First-principles data

MnTiGeO5 (space group Pnma) was studied in r2SCAN+U, where its shear modulus equals 50 GPa and its Young's modulus E equals 133 GPa. Within r2SCAN+rVV10, a-Hf₀.₇La₀.₂₃Al₀.₀₇O₀.₈₆₈N₀.₆₅₅ (remark: a learned potential made the glass; this method failed its lab check; its conductivities tend to be low) is found to have a thermal conductivity at 600 K from Allen-Feldman theory of 0.855 W/m-K. Cs₃MgBr₅ (space group I4/mcm) was studied in HSE06, where its calculated E_gap equals 5.17 eV. MgAg2ZnAl (space group P3m1) was studied in r²SCAN, where its product of resistivity and electron mean free path along the least favourable axis equals 12.8 ×10⁻¹⁶ Ω m². Within r2SCAN+U+rVV10 shifted to the HSE06 gap, RbCdVBr₆ (space group C2) is found to have a direct optical absorption onset E_onset at 1 μm⁻¹ of 2.85 eV, a calculated absorption onset relative to the band gap of 0.10 eV, a direct optical absorption onset E_onset at 10 μm⁻¹ of 4.73 eV, an optical absorption coefficient for vertical transitions at a wavelength of 589 nm of 0.00 per μm and an ideal PCE at 0.5 μm absorber thickness (direct transitions only) of 4.9 %. ZnSb₂Te (space group R3m) was studied in r2SCAN+rVV10 shifted to the HSE06 gap, where its no(589 nm) equals 4.38 and its nc(589 nm) equals 4.66. Within r2SCAN+U, NaTl2MoF6 (space group Fm-3m) is found to have an energy above hull (E_hull) of 0.0 meV/atom, a theoretical density of 6.67 g/cm³ and a SOC-corrected formation energy of -2.521 eV atom⁻¹. In the lab, it shows a density of 6.45 g/cm³ (elpasolite, powder). Within r²SCAN, MgAg3 (space group I4/mmm) is found to have an E_f of -0.13 eV atom⁻¹.